We ran DFT (LDA) on monoclinic V₂FeS₄ (#12) and found that its volume of the conventional unit cell is 187.0 Å³, its number of atoms in the cell is 14 and its volume per atom is 13.36 Å³.

When orthorhombic ordered LuGa₀.₅Al₀.₅O₃ (#73) is calculated with hybrid DFT (HSE06), the volume of the conventional unit cell (160 atoms) is 1851 Å³ and the volume per atom is 11.57 Å³.

When triclinic NbZnLaBaO₆ (#1) is calculated with DFT (r2SCAN), the volume of the conventional unit cell (Z = 1) is 132.6 Å³ and the volume per atom is 13.26 Å³.

We ran DFT-PBEsol on monoclinic Sc₃Te₄ (#12) and found that its volume of the conventional unit cell is 385.0 Å³ and its number of atoms in the cell is 14.

When tetragonal GaZnCu₂Te₄ (#82) is calculated with DFT-PBEsol, the volume of the conventional unit cell is 420.7 Å³, the number of atoms in the cell is 16 and the volume per atom is 26.30 Å³.

We ran DFT-PBEsol on orthorhombic BiLi₂Cs (#59) and found that its volume of the conventional unit cell is 259.7 Å³ and its number of formula units Z is 2.

When rhombohedral ordered Hg₀.₄Zn₀.₆S₀.₆Te₀.₄ (#160) is calculated with hybrid DFT (HSE06), the volume of the conventional unit cell (hexagonal axes) is 776.6 Å³, the number of atoms in the cell is 30 and the volume per atom is 25.89 Å³.

We ran r2SCAN+rVV10 on orthorhombic InSBr (#59) and found that its volume of the conventional unit cell (6 atoms) is 156.8 Å³.

When Cu3Ni (Fm-3m) is calculated with DFT-PBEsol, the volume of the conventional unit cell (16 atoms) is 177.4 Å³ and the volume per atom is 11.09 Å³.

When Li2SnN2 (P-3m1) is calculated with MACE-MPA-0 (machine-learned potential), the volume of the conventional unit cell (5 atoms) is 51.76 Å³ and the volume per atom is 10.35 Å³.

We ran DFT-PBE on B2 ScRu (Pm-3m) and found that its volume of the conventional unit cell (Z = 1) is 33.09 Å³.

We ran PET-OMat-S (machine-learned potential) on orthorhombic Cu₅AgNi₂ (#25) and found that its volume of the conventional unit cell (8 atoms) is 97.94 Å³.

When rhombohedral Sc₂Y₂Ba₃O₉ (#148) is calculated with DFT-PBE, the volume of the conventional unit cell (hexagonal axes) is 760.8 Å³ and the number of atoms in the cell is 48.

We ran SevenNet-0+D3(BJ) (machine-learned potential) on trigonal RhSrO₆Br (#149) and found that its volume of the conventional unit cell (9 atoms) is 126.6 Å³ and its volume per atom is 14.07 Å³.

When triclinic RhZnLa₂Se₆ (#1) is calculated with r2SCAN+rVV10, the volume of the conventional unit cell (Z = 8) is 1891 Å³.

We ran r2SCAN+rVV10 on tetragonal GaCuBr₄ (#112) and found that its volume of the conventional unit cell is 335.4 Å³, its number of formula units Z is 2 and its volume per atom is 27.95 Å³.

When cubic GaCoMnV (#216) is calculated with DFT (r2SCAN), the volume of the conventional unit cell is 196.3 Å³ and the number of atoms in the cell is 16.

We ran MACE-MPA-0 (machine-learned potential) on rhombohedral ordered Ta₀.₈Nb₀.₂ (#166) and found that its volume of the conventional unit cell (hexagonal axes, 15 atoms) is 274.3 Å³.

We ran DFT (r2SCAN) on HgInAsSe (R3m) and found that its volume of the conventional unit cell (hexagonal axes) is 348.8 Å³, its number of atoms in the cell is 12 and its volume per atom is 29.07 Å³.

We ran PET-MAD-S 1.6 (machine-learned potential) on tetragonal Al₃Rh₄Mg (#141) and found that its volume of the conventional unit cell (32 atoms) is 431.9 Å³.

When tetragonal Co₄MnTiGe₂ (#141) is calculated with DFT (r2SCAN), the volume of the conventional unit cell (Z = 4) is 380.5 Å³.

We ran r2SCAN-L on orthorhombic BiSn₂AsSe₅ (#36) and found that its volume of the conventional unit cell is 1078 Å³ and its number of formula units Z is 4.

We ran DFT (r2SCAN) on orthorhombic Au₂SrP₄ (#70) and found that its volume of the conventional unit cell (Z = 8) is 1249 Å³.

We ran r2SCAN+rVV10 on orthorhombic Ag₃Ho₂CsTe₅ (#63) and found that its volume of the conventional unit cell is 1348 Å³ and its number of atoms in the cell is 44.

We ran r2SCAN+rVV10 on antiperovskite SnSr₃O (#221) and found that its volume of the conventional unit cell (5 atoms) is 134.3 Å³.

When monoclinic ScSr₂SbO₆ (#14) is calculated with hybrid DFT (HSE06), the volume of the conventional unit cell (20 atoms) is 259.3 Å³.

When monoclinic ordered Ga₀.₆Al₀.₄As₀.₈P₀.₂ (#8) is calculated with PET-OMAD-S (machine-learned potential), the volume of the conventional unit cell (20 atoms) is 445.1 Å³.

We ran SevenNet-l3i5 (machine-learned potential) on ZrV2NiSi2 (R-3m) (remark: doubtful: it relaxed to a cell whose proportions differ from the given one's by over 8%) and found that its volume of the conventional unit cell (hexagonal axes) is 293.6 Å³, its number of atoms in the cell is 18 and its volume per atom is 16.31 Å³.

When monoclinic In₂TeSe (#8) is calculated with PET-MAD-S 1.6+D3(BJ) (machine-learned potential), the volume of the conventional unit cell is 519.8 Å³ and the number of formula units Z is 4.

We ran DFT (r2SCAN) on LiLaMg2 (F-43m) and found that its volume of the conventional unit cell (Z = 4) is 413.3 Å³.

We ran DFT (LDA) on SO2 (Fm-3m) and found that its volume of the conventional unit cell (Z = 4) is 114.5 Å³.

When Li2CaZrO4 (P-3m1) is calculated with PBE+D3(BJ), the volume of the conventional unit cell (Z = 1) is 103.6 Å³.